First-principles data

## Ti2Ir2PdCuAl2 in P-4m2
r2SCAN meta-GGA results
V_zz(Ti): 0.60 ×10²¹ V/m²
titanium electric field gradient (EFG) asymmetry parameter: 0.98
absolute value of eQV_zz/h at the titanium nucleus: 3.61 MHz
highest nuclear quadrupole resonance frequency of titanium: 0.693 MHz
V_zz(Pd): 0.61 ×10²¹ V/m²
palladium electric field gradient (EFG) asymmetry parameter: 0.00